Simulation summary

orthorhombic Au-Ag compound AuAg2 (Fddd), Zn-on-Ag substitution (next to 8 Ag and 4 Au), on 1 of 16 sublattice sites
functional: r²SCAN
substitution energy: -0.18 eV

cubic PdNiSb (palladium nickel antimonide) (F-43m), Ge-on-Sb substitution, on 1 of 8 sublattice sites
functional: TPSS
remark: doubtful: it includes the strain energy of another functional's geometry
substitution energy: 0.41 eV

tetragonal Ti-Cu compound TiCu8 (I4/mmm), Ag-on-Cu substitution (next to 10 Cu and 2 Ti), on 1 of 24 sublattice sites
functional: GGA-PBEsol
substitution energy: 0.46 eV

rhombohedral GaAl5N5P (R3), Ge-on-Al substitution (site 1 of 3), on 1 of 10 sublattice sites
functional: MACE-MPA-0+D3(BJ) (machine-learned potential)
substitution energy: 2.89 eV

rhombohedral Pt2Te3 (platinum telluride) (R-3m), Ni-on-Pt substitution (next to 6 Te), on 1 of 16 sublattice sites
functional: PET-OMat-S (machine-learned potential)
substitution energy: 0.69 eV

tetragonal Cu2ZnSnS4 (copper zinc tin sulfide) (I-42m), Zr-on-Zn substitution, on 1 of 4 sublattice sites
functional: AM05
remark: doubtful: it includes the strain energy of another functional's geometry
substitution energy: -0.55 eV

LiNbO3-type ZnSnO3 (R3c), Mg substituting for Zn, 1 in 8
functional: PET-OMat-S (machine-learned potential)
substitution energy: -2.75 eV

orthorhombic Zr-Cu-Al compound Zr2CuAl5 (Pbam), Hf-on-Zr substitution, on 1 of 8 sublattice sites
functional: DFT-LDA
remark: doubtful: it includes the strain energy of another functional's geometry
substitution energy: 0.34 eV

trigonal ordered WS0.25Te1.75 (P3m1), I-on-Te substitution (site 1 of 7), on 1 of 28 sublattice sites
functional: SevenNet-l3i5 (machine-learned potential)
remark: doubtful: it includes the strain energy of another functional's geometry
substitution energy: 0.42 eV

hexagonal WMo2CrN4 (tungsten molybdenum chromium nitride) (P-6m2), C-on-N substitution (next to 3 Mo and 3 W), on 1 of 16 sublattice sites
functional: GGA-PBEsol
substitution energy: 0.54 eV

trigonal NbS (niobium sulfide) (P-3m1), Na-on-Nb substitution, on 1 of 18 sublattice sites
functional: HSE
remark: doubtful: it includes the strain energy of another functional's geometry
substitution energy: -0.24 eV

tetragonal Rh-Co-Al compound Rh2CoAl4 (P4/mmm), Ag-on-Rh substitution (site 1 of 2), on 1 of 8 sublattice sites
functional: GGA-PBEsol
substitution energy: 2.41 eV

monoclinic In6AlAs4Sb3 (Cm), Sn-on-In substitution (site 3 of 6), on 1 of 18 sublattice sites
functional: MACE-MPA-0 (machine-learned potential)
substitution energy: 0.73 eV

chalcopyrite-type ZnSnP2, B-on-Sn substitution, on 1 of 10 sublattice sites
functional: GGA-PBEsol
substitution energy: 0.98 eV

orthorhombic AlB2PAs2 (Imm2), S-on-As substitution, on 1 of 18 sublattice sites
functional: r²SCAN+SOC
substitution energy: 1.09 eV

HfCuSn (I4/mmm), Bi substituting for Sn, 1 in 10
functional: OFR2
remark: doubtful: it includes the strain energy of another functional's geometry
substitution energy: 0.72 eV

Ti2WCuAl8 (Amm2), Si substituting for Al (next to 6 Al, 2 Cu, 2 Ti and 2 W), 1 in 24
functional: PET-OMAD-S (machine-learned potential)
substitution energy: -0.02 eV

SnSbAs2 (R3m), Cd substituting for Sb, 1 in 7
functional: HSE
remark: doubtful: it includes the strain energy of another functional's geometry
substitution energy: 0.00 eV

tetragonal Au-Ag-In compound AuAgIn4 (P4/mmm), Li-on-Ag substitution, on 1 of 4 sublattice sites
functional: HSE
substitution energy: -0.10 eV

NaAg2Cl3 (I4/mmm), Se substituting for Cl (next to 5 Ag and 1 Na), 1 in 15
functional: PET-MAD-S 1.6 (machine-learned potential)
substitution energy: 1.18 eV

YZr3C2S2 (P3m1), Si substituting for C (next to 6 Zr), 1 in 8
functional: r²SCAN
substitution energy: 1.94 eV

HfRh4Zn2Al (P4/mmm), Ag substituting for Rh, 1 in 16
functional: HSE
substitution energy: 2.08 eV

orthorhombic Hf2CN (Pmm2), S-on-N substitution (site 3 of 4), on 1 of 8 sublattice sites
functional: r²SCAN
substitution energy: 2.55 eV

orthorhombic ordered Zr0.5Ti0.5TaN2 (Pmm2), Pb-on-Ti substitution, on 1 of 4 sublattice sites
functional: optB88-vdW
remark: doubtful: it includes the strain energy of another functional's geometry
substitution energy: 7.51 eV

orthorhombic Fe3O4 (iron oxide) (Amm2), Zr-on-Fe substitution (site 1 of 2), on 1 of 18 sublattice sites
functional: vdW-DF2
remark: doubtful: it includes the strain energy of another functional's geometry
substitution energy: -6.44 eV

tetragonal Sc-Cu-Sn compound ScCu5Sn2 (P4/mmm), Nb-on-Sc substitution, on 1 of 4 sublattice sites
functional: HSE
substitution energy: 1.40 eV

hexagonal ordered InSe0.75S0.25 (P63mc), As-on-S substitution, on 1 of 6 sublattice sites
functional: PET-OMat-S (machine-learned potential)
remark: doubtful: it includes the strain energy of another functional's geometry
substitution energy: 1.35 eV

hexagonal Mg-Ga compound Mg2Ga (P-62m), Al-on-Mg substitution (next to 6 Ga and 6 Mg), on 1 of 24 sublattice sites
functional: WC
remark: doubtful: it includes the strain energy of another functional's geometry
substitution energy: 0.22 eV

mullite-type Bi2Al4O9, Zn-on-Al substitution (6-fold site), on 1 of 8 sublattice sites
functional: r²SCAN
substitution energy: 6.36 eV

orthorhombic ordered Mg0.25Cd0.75Se0.25Te0.75 (Amm2), Cl-on-Se substitution, on 1 of 4 sublattice sites
functional: SOGGA11
remark: doubtful: it includes the strain energy of another functional's geometry
substitution energy: 1.00 eV

monoclinic Mn3FeB4 (manganese iron boride) (Pm), Pt-on-Fe substitution, on 1 of 4 sublattice sites
functional: GGA-PBEsol
substitution energy: 1.61 eV